Calculated properties

| Compound | Symmetry | System | Functional | Remark | Result | experimental value |
|---|---|---|---|---|---|---|
| Mo2Ru5AlB2 | P4/mbm | - | DFT-r2SCAN | - | reflectance at 450 nm 55 %; reflectance at 550 nm 57 %; reflectance at 633 nm 60 %; reflectance at 650 nm 60 % | - |
| γ-silicon nitride | No. 227 | point defect Li_{i}, Δμ at the growth limit of lowest defect ΔHf | r²SCAN with HSE06 band edges | further charges may be stable | formation energy ΔEf with the Fermi level at the center of the bandgap 4.44 eV | - |
| C18H20MnN4O8 | No. 2 | - | r²SCAN+rVV10 | - | single-crystal elastic constant C45 6.5 GPa; single-crystal elastic constant C46 0.6 GPa; single-crystal elastic constant C56 -3.5 GPa | - |
| BiMg2VO6 | No. 62 | - | r²SCAN shifted to the HSE06 gap | - | RI (long-wavelength limit) 2.01; high-frequency dielectric constant 4.04; refractive index at a wavelength of 589 nm 2.07; birefringence in the long-wavelength limit 0.054; Δn at 589 nm 0.062; Abbe coefficient 25 | - |
| In2Al2N3As | No. 6 | -3% biaxial strain in (001), no Poisson relaxation | DFT-PBEsol | - | min. optical phonon freq. at Γ (imag. as negative) 46.85 cm⁻¹ | - |
| S | P3221 | +4.5% biaxial strain in the (11-20) plane, other dimensions held | GW (G0W0 from r²SCAN) | - | calculated band gap 3.7 eV | unstrained S (native sulfur, Fddd): band gap 2.6 eV (approximate) |
| P-62m TaN(11-20) on P4/mmm MnGa(101) | - | - | r²SCAN+rVV10 | - | shortest distance across the interface 1.92 Å | - |
| amorphous Al71Na29 oxide | - | - | DFT-r2SCAN | a learned potential made the glass | εs 7.184 | - |
| Ca2Ag | No. 189 | - | DFT-r2SCAN | - | VLT (10 nm film) 52 %; spectral width of the indefinite-permittivity range 0.00 eV; mean imaginary part of the interband dielectric function from 800 to 2500 nm 33 | - |
| NiTi(PO4)2 | No. 11 | - | r²SCAN+U | - | hole eff. mass (3° from a) 4.8 mₑ; m*h,b 8.3 mₑ | - |
| Sc2B3N5 | P21 | - | DFT-r2SCAN | - | average volume per atom 10 A^3/atom | - |
| SrNd4Si3O13 | No. 173 | - | DFT-r2SCAN | - | heat of formation -3.5 eV/atom | - |